First-principles data

Within r2SCAN, ZrGe2O6 (P-31m) is found to have a total magnetic moment per formula unit of 0.00 μB.

NaLaIn4I8 (I-4) was studied in r2SCAN, where its total magnetic moment per formula unit equals 0.00 μB.

Within HSE06, RbYS2 (P-6m2) is found to have a total magnetic moment per formula unit of 0.00 μB.

Within r2SCAN, MnRhPdGe (I-4m2) is found to have a total magnetic moment per formula unit of 0.00 μB.